r2SCAN+rVV10 run on InAsSe (C2/m, no. 12), neutral Se vacancy finished: net moment change per monovacancy (ΔM_vac) = 0.00 μB